First-principles data

YZr2Rh3 (P4/mmm)
functional: PET-OMat-S (machine-learned potential)
lowest optical phonon frequency at Γ (imaginary shown as negative): 55.54 cm-1

Ga2Ni3Mn (P-3m1, #164)
functional: r²SCAN
lowest optical phonon frequency at Γ (imaginary shown as negative): 86.24 cm-1

Mn2CoFe3 (P4/mmm, #123), at a pressure of 5 GPa
functional: MEAM (force field)
lowest optical phonon frequency at Γ (imaginary shown as negative): 78.11 cm-1

AgPdPtHf (I-4m2, #119)
functional: HSE06
lowest optical phonon frequency at Γ (imaginary shown as negative): 111.1 cm-1

ε-Ag3Sn (Pmmn)
functional: PBEsol
lowest optical phonon frequency at Γ (imaginary shown as negative): 65.74 cm-1

PdAgSn4 (P4/mmm)
functional: MACE-MPA-0 (machine-learned potential)
lowest optical phonon frequency at Γ (imaginary shown as negative): 49.89 cm-1

Ga4N2PAs (I-42m, #121)
functional: r²SCAN
lowest optical phonon frequency at Γ (imaginary shown as negative): 119.2 cm-1
directionally averaged lattice thermal conductivity κ_L at 300 K: 26.08 W/mK
κ_L (⊥ c, 300 K): 26.27 W/mK
lattice thermal conductivity κ_L along c at 300 K: 25.70 W/mK
mean κ_lat of the monoisotopic crystal at T = 300 K: 26.54 W/mK

Sr4N2HBr (R-3m, #166)
functional: PET-OMAD-S+D3(BJ) (machine-learned potential)
lowest optical phonon frequency at Γ (imaginary shown as negative): 43.42 cm-1

alpha-V2O5 (Pmmn), +1.5% uniaxial strain along [010]
functional: r²SCAN
lowest optical phonon frequency at Γ (imaginary shown as negative): 68.03 cm-1

BaSrZnF6 (Imm2)
functional: PET-MAD-S 1.6 (machine-learned potential)
lowest optical phonon frequency at Γ (imaginary shown as negative): -146.1 cm-1

Rh9V2Hf (P-3m1, #164), biaxially strained by -0.8% in the (0001) plane
functional: MACE-MPA-0 (machine-learned potential)
lowest optical phonon frequency at Γ (imaginary shown as negative): 84.05 cm-1

ScF3 (Pm-3m, #221)
functional: r2SCAN+D3(BJ)
lowest optical phonon frequency at Γ (imaginary shown as negative): 131.6 cm-1
average high-frequency dielectric constant: 2.123
long-wavelength refractive index n_∞ averaged over polarisation directions: 1.457
signed birefringence (n_ε − n_ω): 0.000
experimental value: refractive index 1.401 (at 589 nm)